DFT results

compound, symmetry, case, method, result
HfV2O5, Cmcm, -, "PET-OMat, harmonic, on a structure that the potential relaxed and DFT didn't", edge ratio ν_high/ν_low of the lowest-lying vibrational band gap predicted by an ML potential (1 for a gapless spectrum) 1.03; zero-point energy from a machine-learned potential 66.0 meV atom⁻¹; harmonic lattice entropy at 298 K from ML force field phonons 148.8 J/(mol K)
orthorhombic Zr3SeS5, "Pnma, no. 62", -, "a learned potential, harmonic, on a structure that the potential relaxed and DFT didn't", edge ratio ν_high/ν_low of the lowest-lying vibrational band gap predicted by an ML potential (1 for a gapless spectrum) 1; zero-point energy from a machine-learned potential 38.5 meV atom⁻¹; harmonic lattice entropy at 298 K from ML force field phonons 266.4 J/(mol K)
triclinic RbH3P2O6, "P-1, no. 2", -, "a learned potential, harmonic, on a structure that the potential relaxed and DFT didn't", edge ratio ν_high/ν_low of the lowest-lying vibrational band gap predicted by an ML potential (1 for a gapless spectrum) 1.06; zero-point energy from a machine-learned potential 137.8 meV atom⁻¹; harmonic lattice entropy at 298 K from ML force field phonons 206 J/(mol K)
hexagonal Be2CON2, "P6_3cm, no. 185", -, "PET-MAD, harmonic, on a structure that the potential relaxed and DFT didn't", edge ratio ν_high/ν_low of the lowest-lying vibrational band gap predicted by an ML potential (1 for a gapless spectrum) 1.02; zero-point energy from a machine-learned potential 136.1 meV atom⁻¹; harmonic lattice entropy at 298 K from ML force field phonons 37.8 J/(mol K)
Hf3ZrC4, Pm-3m, element: Hf, "a learned potential, harmonic, on a structure that the potential relaxed and DFT didn't", "edge ratio ν_high/ν_low of the lowest-lying vibrational band gap predicted by an ML potential (1 for a gapless spectrum) 1.45; zero-point energy from a machine-learned potential 69.0 meV atom⁻¹; harmonic lattice entropy at 298 K from ML force field phonons 150.4 J/(mol K); average vibrational frequency of Hf from a machine-learning potential 160 cm-1; 1D u_rms (Hf, 298 K, ML potential) 0.046 Å"
orthorhombic NbCuSiSb, "Cmcm, no. 63", -, "PET-MAD, harmonic, on a structure that the potential relaxed and DFT didn't", edge ratio ν_high/ν_low of the lowest-lying vibrational band gap predicted by an ML potential (1 for a gapless spectrum) 1; zero-point energy from a machine-learned potential 36.7 meV atom⁻¹; harmonic lattice entropy at 298 K from ML force field phonons 117.2 J/(mol K)
Y5AlSi6O21, C2, -, "a learned potential, harmonic, on a structure that the potential relaxed and DFT didn't", edge ratio ν_high/ν_low of the lowest-lying vibrational band gap predicted by an ML potential (1 for a gapless spectrum) 1.21; zero-point energy from a machine-learned potential 87.8 meV atom⁻¹; harmonic lattice entropy at 298 K from ML force field phonons 515 J/(mol K)
WOI2, Pmmn, -, "PET-MAD, harmonic, on a structure that the potential relaxed and DFT didn't", edge ratio ν_high/ν_low of the lowest-lying vibrational band gap predicted by an ML potential (1 for a gapless spectrum) 1.08; zero-point energy from a machine-learned potential 34.5 meV atom⁻¹; harmonic lattice entropy at 298 K from ML force field phonons 153.6 J/(mol K)